Within PET-OMat-S (machine-learned potential), ordered Al$_{0.5}$In$_{0.5}$N in R$\bar{3}$m is found to have a conventional cell volume (hexagonal axes) of 128.4 Å³, a number of atoms in the cell of 12 and a volume per atom of 10.70 Å³.

Ir$_2$NiSi$_6$ in P$\bar{3}$m1 was studied in DFT (r2SCAN), where its conventional cell volume (9 atoms) equals 130.9 Å³ and its volume per atom equals 14.54 Å³.

Within MACE-MPA-0 (machine-learned potential), ZrZnCu in P$\bar{6}$m2 is found to have a conventional cell volume of 49.47 Å³ and a number of atoms in the cell of 3.

Nb3S in Pm-3n was studied in PET-OMAD-S (machine-learned potential), where its conventional cell volume equals 125.8 Å³ and its number of formula units Z equals 2.

Ca$_2$TiSnO$_6$ in P4/mmm was studied in DFT (r2SCAN), where its conventional cell volume (Z = 1) equals 122.8 Å³.

Within TM, TlTaF6 in R-3 is found to have a conventional cell volume (hexagonal axes) of 614.4 Å³, a number of atoms in the cell of 24 and a volume per atom of 25.60 Å³.

Mg3Zn5S5Se3 in P3m1 was studied in DFT (r2SCAN), where its conventional cell volume equals 350.6 Å³ and its number of formula units Z equals 1.

Within HSE06+D3(BJ), gold difluoride in Cmce is found to have a conventional cell volume (Z = 4) of 192.8 Å³ and a volume per atom of 16.07 Å³.

hexagonal lanthanum bromide was studied in PBE+D3(BJ), where its conventional cell volume (8 atoms) equals 245.0 Å³.

Ag3Sn in Cmcm was studied in hybrid DFT (HSE06), where its conventional cell volume (16 atoms) equals 312.9 Å³.

Within DFT (PBEsol), LaEu$_2$Al$_6$Ge$_6$ in P$\bar{3}$1m is found to have a conventional cell volume (Z = 1) of 323.5 Å³ and a volume per atom of 21.57 Å³.

Tb$_3$Ni$_2$B$_2$N$_3$ in I4/mmm was studied in DFT (r2SCAN), where its conventional cell volume equals 243.0 Å³ and its number of formula units Z equals 2.

InPuVCl$_6$ in P$\bar{3}$1c was studied in r²SCAN+U, where its conventional cell volume (18 atoms) equals 556.2 Å³.

GeHfCSn in P3m1 was studied in MACE-MPA-0 (machine-learned potential), where its conventional cell volume (Z = 1) equals 78.97 Å³.

Within DFT (PBE), cubic strontium hafnate is found to have a conventional cell volume of 70.88 Å³ and a number of atoms in the cell of 5.

Ge$_3$Cl$_8$ in P2$_1$/c was studied in rev-vdW-DF2, where its conventional cell volume equals 534.7 Å³, its number of atoms in the cell equals 22 and its volume per atom equals 24.30 Å³.

Ca$_2$MgZnN in P4/mmm was studied in hybrid DFT (HSE06), where its conventional cell volume (5 atoms) equals 103.5 Å³.

lithium ditungstate in C2/m was studied in DFT (PBE), where its conventional cell volume (Z = 2) equals 519.0 Å³.

Hf3TiN4 in R-3m was studied in PET-OMat-S (machine-learned potential), where its conventional cell volume (hexagonal axes) equals 268.4 Å³, its number of formula units Z equals 3 and its volume per atom equals 11.18 Å³.

V$_3$C$_2$ in R$\bar{3}$c was studied in r²SCAN+SOC, where its conventional cell volume (hexagonal axes) equals 305.0 Å³ and its number of formula units Z equals 6.

Within DFT (PBE), aluminum niobate in Cmmm is found to have a conventional cell volume of 127.4 Å³, a number of formula units Z of 2 and a volume per atom of 10.61 Å³.

Within DFT (PBE), CuAl2-type Ta2Ni in I4/mcm is found to have a conventional cell volume (Z = 4) of 188.8 Å³.

Within DFT (r2SCAN), SrBi in P6$_3$/mmc is found to have a conventional cell volume (4 atoms) of 159.2 Å³.

Within r²SCAN+rVV10, Hf$_3$C$_2$N in P$\bar{3}$m1 is found to have a conventional cell volume of 72.84 Å³, a number of formula units Z of 1 and a volume per atom of 12.14 Å³.

beta-gallium selenide in P6$_3$/mmc was studied in PBE+D3(BJ), where its conventional cell volume (8 atoms) equals 196.4 Å³ and its volume per atom equals 24.55 Å³.

Within DFT (r2SCAN), V$_3$B$_2$ in P4/mbm is found to have a conventional cell volume (10 atoms) of 97.70 Å³ and a volume per atom of 9.770 Å³.

Cr$_2$AlSbSe$_6$ in R3 was studied in DFT (PBEsol), where its conventional cell volume (hexagonal axes, Z = 3) equals 686.9 Å³ and its volume per atom equals 22.90 Å³.

Within r²SCAN+rVV10, KMgPuBr$_6$ in P$\bar{3}$1c is found to have a conventional cell volume (18 atoms) of 612.9 Å³.

Within r²SCAN+D3(BJ), 2H-aluminum nitride is found to have a conventional cell volume of 41.22 Å³, a number of atoms in the cell of 4 and a volume per atom of 10.31 Å³.

Mg$_2$HgSeTe$_2$ in P3m1 was studied in DFT (PBEsol) (remark: doubtful), where its conventional cell volume equals 188.6 Å³ and its number of formula units Z equals 1.

CdGeN2 in P3m1 was studied in PET-OMat-S (machine-learned potential), where its conventional cell volume (4 atoms) equals 56.09 Å³ and its volume per atom equals 14.02 Å³.

Within DFT (PBE), Ti2PdZn in P4/mmm is found to have a conventional cell volume (4 atoms) of 63.08 Å³.